First-principles data

## Mo2Y5O12 [Pmn2_1, orthorhombic]
r2SCAN+U results
vibrational entropy (50 K): 17 J/(mol K)
vibrational entropy (100 K): 80 J/(mol K)
vibrational entropy (200 K): 232 J/(mol K)
vibrational entropy (298 K): 365 J/(mol K)
vibrational entropy (600 K): 654 J/(mol K)
vibrational entropy (1000 K): 885 J/(mol K)

## Ta3LuO9 [Pnma, orthorhombic]
r2SCAN results
isochoric heat capacity (50 K): 39 J/(mol K)
isochoric heat capacity (100 K): 99 J/(mol K)
isochoric heat capacity (200 K): 190 J/(mol K)
isochoric heat capacity (298 K): 242 J/(mol K)
isochoric heat capacity (600 K): 298 J/(mol K)
isochoric heat capacity (1000 K): 313 J/(mol K)

## a-Fe68B13P19 (at.%)
r2SCAN results
remark: a learned potential made the glass
vibrational entropy at 300 K: 3.05 k_B per atom
zero-point energy: 48.2 meV/atom

## NpPaBa2O6 [Fm-3m, cubic]
r2SCAN results
energy above hull: 48 meV/atom
cohesive energy: 6.61 eV/atom
states at Fermi level: 0.82 per eV per atom
unenhanced Sommerfeld coefficient: 19.4 mJ/(mol K²)
density: 7.84 g/cm³
formation energy with spin-orbit coupling: -3.425 eV/atom

## HT-PtTiGe, element: Pt
a learned potential, harmonic, at constant volume, without any electrons' part, on a structure that the potential relaxed and DFT didn't results
harmonic heat capacity at 298 K by a learned potential: 69.6 J/(mol K)

## Zn2Ru2Ge [P4/mbm, tetragonal]
r2SCAN results
energy above hull: 96 meV/atom
cohesive energy: 3.99 eV/atom
states at Fermi level: 0.54 per eV per atom
unenhanced Sommerfeld coefficient: 6.40 mJ/(mol K²)
density: 8.99 g/cm³

## V2LaSi2C [P4/mmm, tetragonal]
PBEsol+DMFT results
electronic heat capacity coefficient γ: 11.670 mJ/(mol K²)

## AgAs2F12 [P-1, triclinic]
r2SCAN+rVV10 results
vibrational entropy (50 K): 46 J/(mol K)
vibrational entropy (100 K): 117 J/(mol K)
vibrational entropy (200 K): 246 J/(mol K)
vibrational entropy (298 K): 351 J/(mol K)
vibrational entropy (600 K): 578 J/(mol K)
vibrational entropy (1000 K): 760 J/(mol K)

## PdRhNi2 [P4/mmm, tetragonal]
r2SCAN results
energy above hull: 29 meV/atom
cohesive energy: 4.69 eV/atom
states at Fermi level: 0.94 per eV per atom
unenhanced Sommerfeld coefficient: 8.88 mJ/(mol K²)
density: 10.71 g/cm³

## InAlO3 [P63/mmc]
r2SCAN results
isochoric heat capacity (50 K): 9.0 J/(mol K)
isochoric heat capacity (100 K): 27.0 J/(mol K)
isochoric heat capacity (200 K): 66.0 J/(mol K)
isochoric heat capacity (298 K): 89.5 J/(mol K)
isochoric heat capacity (600 K): 114.0 J/(mol K)
isochoric heat capacity (1000 K): 120.5 J/(mol K)

## NiCoW8 [P4/m, tetragonal], (1,1) superlattice
PBEsol+DMFT results
electronic heat capacity coefficient γ: 50.33 mJ/(mol K²)

## HfCoGe [Pnma], +1.2% biaxial strain in the (001) plane
PBEsol+DMFT results
electronic heat capacity coefficient γ: 6.846 mJ/(mol K²)

## Ti2HfGe [Cmcm, orthorhombic]
r2SCAN results
cohesive energy: 5.46 eV/atom
states at Fermi level: 0.69 per eV per atom
unenhanced Sommerfeld coefficient: 6.52 mJ/(mol K²)
density: 8.14 g/cm³
formation energy with spin-orbit coupling: -0.560 eV/atom

## Fe4TaB2 [Cmmm, orthorhombic]
r2SCAN results
energy above hull: 85 meV/atom
cohesive energy: 5.85 eV/atom
states at Fermi level: 0.34 per eV per atom
unenhanced Sommerfeld coefficient: 5.67 mJ/(mol K²)
density: 9.62 g/cm³
formation energy with spin-orbit coupling: -0.274 eV/atom

## SnGeVO6 [P42nm]
r2SCAN+U results
vibrational entropy (50 K): 4.5 J/(mol K)
vibrational entropy (100 K): 24.3 J/(mol K)
vibrational entropy (200 K): 81.0 J/(mol K)
vibrational entropy (298 K): 136.8 J/(mol K)
vibrational entropy (600 K): 266.4 J/(mol K)
vibrational entropy (1000 K): 374.4 J/(mol K)

## Zn2Ni [Cmcm, orthorhombic]
r2SCAN, harmonic, at constant volume results
harmonic heat capacity at 298 K by r2SCAN: 70.8 J/(mol K)